DFT results

Ge6La11Ni4 (#12) / r²SCAN / C_abs/V of a small sphere in water (400–700 nm): 16 μm²/μm³ / C_abs/V of a small sphere in water (700–1350 nm): 4.9 μm²/μm³